First-principles data

formula & symmetry & method & remark & result \\
\hline
Y-Hg compound YHg$_3$ & P6$_3$/mmc, #194 & r2SCAN+SOC & doubtful: it includes the strain energy of another functional's geometry & formation energy -0.51 eV/atom \\
glassy Ge$_{34}$S$_{16}$Sb$_{20}$Te$_{30}$ & - & r2SCAN with HSE06's shift & a learned potential made the glass & refractive index at 1550 nm 4.543 \\